Co4PdCu (P-6), +1.6% uniaxial strain along [11-20] / SevenNet-l3i5 (machine-learned potential) / strain energy: 1.433 meV per atom / uniaxial stress σ (positive in tension): 2.442 GPa
β1-NiZn / r²SCAN / Fermi-level density of states: 0.27 per eV per atom
orthorhombic Bi2HfF11 (Ibam, orthorhombic) / r²SCAN / Drude plasma energy ħΩ_p: 1.50 eV / rms band velocity at the Fermi level: 2.42 ×10⁵ m/s / figure of merit ρ0λ: 56.4 ×10⁻¹⁶ Ω m² / lowest Drude plasma frequency: 0.32 eV / maximum plasma frequency: 1.92 eV / resistivity scaling figure of merit ρλ for the best axis: 33.0 ×10⁻¹⁶ Ω m²
monoclinic Ba6AuZn2N (P2_1/c, monoclinic) / r²SCAN / Bader partial charge averaged over Ba sites: 1.05 e / Bader partial charge averaged over Au sites: -1.29 e / Bader partial charge averaged over Zn sites: -1.57 e / Bader partial charge averaged over N sites: -1.87 e
rhombohedral Ag2NiNpO6 (R-3, rhombohedral) / r2SCAN+U / orbital-resolved DOS at EF for Ag 4d (eV⁻¹ per Ag atom): 0.61 / orbital-resolved DOS at EF for Ni 3d (eV⁻¹ per Ni atom): 0.19 / orbital-resolved DOS at EF for Np 6d (eV⁻¹ per Np atom): 0.015 / orbital-resolved DOS at EF for Np 5f (eV⁻¹ per Np atom): 0.23 / orbital-resolved DOS at EF for O 2p (eV⁻¹ per O atom): 0.45
orthorhombic CaRhIn4 (Pmma, orthorhombic) / HSE06 / DOS within ~0.4 eV of EF: 0.222 states/eV per atom
hexagonal In4Se3S (P6_3mc, hexagonal) / r2SCAN+rVV10 / vibrational free energy F_vib at T = 50 K: 25 meV per atom / vibrational free energy F_vib at T = 100 K: 19 meV per atom / vibrational free energy F_vib at T = 200 K: -6 meV per atom / vibrational free energy F_vib at T = 298 K: -42 meV per atom / vibrational free energy F_vib at T = 600 K: -197 meV per atom / vibrational free energy F_vib at T = 1000 K: -461 meV per atom
rhombohedral V2Pd2C (R-3m, rhombohedral) / PET-OMat-S (machine-learned potential) / volume: 12.6 Å3/atom
rock-salt barium sulfide (Fm-3m, cubic), Ba interstitial / r2SCAN+rVV10 with HSE06 band edges (remark: further charges may be stable) / transition level ε(2+/+) measured from the VBM: 2.91 eV / transition level ε(2+/+) measured down from the CBM: 0.21 eV
tetragonal WMn2Pt (P4/mmm, tetragonal), -0.8% strain applied along the [110] axis / PET-OMat-S (machine-learned potential) / frequency of the lowest Γ-point optical mode (negative values denote imaginary frequencies): 103.0 cm-1
NdGa2(10-12) with a NbRu(110) overlayer / r2SCAN+rVV10 / work of separation W_sep: 3.16 J m-2 / shortest distance across the interface: 2.54 Å / Φ(film) − Φ(substrate): 0.28 eV
amorphous Y2O3, interstitial Ag, mean over sites / HSE06 (remark: this method missed its lab check; a learned potential made the glass) / vertical (Franck–Condon) 0 → -1 transition level above the VBM: 4.52 eV / vertical transition level (0 → -1), depth below the conduction band minimum: 0.63 eV / vertical (Franck–Condon) -1 → 0 transition level above the VBM: 2.49 eV / vertical transition level (-1 → 0), depth below the conduction band minimum: 2.67 eV
tetragonal HfCoGa5 (P4/mmm, tetragonal) / r²SCAN / Ga 4p orbital occupancy per atom: 2.1 / EF-referenced center of mass of the occupied Ga 4p partial DOS: -4.43 eV
monoclinic CdGeAsP (Cc, monoclinic), Ni on the Ge site / HSE06 / transition level ε(−/2−) measured from the VBM: 0.58 eV / transition level ε(−/2−) measured down from the CBM: 0.45 eV
Ge(111)–PdSi interface / r²SCAN / specific interfacial energy: 0.61 J m-2
stannite-type copper zinc germanium selenide, [001]–[100] shear strain: +1.8% / CHGNet 0.3.0+D3(BJ) (machine-learned potential) / frequency of the lowest Γ-point optical mode (negative values denote imaginary frequencies): 12.66 cm-1
tetragonal Co14IrPt (P4/mmm, tetragonal) / r²SCAN / orbital-resolved DOS at EF for Co 3d (eV⁻¹ per Co atom): 0.66 / orbital-resolved DOS at EF for Ir 5d (eV⁻¹ per Ir atom): 0.62 / orbital-resolved DOS at EF for Pt 5d (eV⁻¹ per Pt atom): 0.42
cubic LaNiSb (F-43m, cubic) / LDA / frequency of the lowest Γ-point optical mode (negative values denote imaginary frequencies): 123.6 cm-1
trigonal Ba3Pd2ThO9 (P-3m1, trigonal) / r²SCAN / volume: 14.7 Å3/atom
cubic barium zirconate / r²SCAN / calculated Kane energy EP of the lowest direct interband transition: 0.78 eV
monoclinic Hg2P3Cl (C2/c, monoclinic), F on the Cl site, growth conditions giving the lowest defect formation energy / r2SCAN with HSE06 band edges / defect formation energy with EF halfway between the VBM and CBM: 0.69 eV
cubic HfAuGa (F-43m, cubic), calculated at 600 K / r²SCAN / 100 × F_cubic/F_harmonic at classical thermal displacements: 20 / four-phonon scattering as a percentage of all scattering of heat-carrying phonons: 9 / coherence contribution to lattice thermal conductivity in percent: 1
orthorhombic Ni2PtS4 (Imma, orthorhombic) / r²SCAN / Ni 3d orbital occupancy per atom: 8.6 / EF-referenced center of mass of the occupied Ni 3d partial DOS: -2.51 eV / Pt 5d orbital occupancy per atom: 8.3 / EF-referenced center of mass of the occupied Pt 5d partial DOS: -4.66 eV / S 3p orbital occupancy per atom: 4.5 / EF-referenced center of mass of the occupied S 3p partial DOS: -4.46 eV
orthorhombic La2RhIrAl4 (Amm2, orthorhombic) / r²SCAN / La 5d orbital occupancy per atom: 2.1 / EF-referenced center of mass of the occupied La 5d partial DOS: -2.54 eV / La 4f orbital occupancy per atom: 0.2 / EF-referenced center of mass of the occupied La 4f partial DOS: -1.81 eV / Rh 4d orbital occupancy per atom: 8.5 / EF-referenced center of mass of the occupied Rh 4d partial DOS: -2.93 eV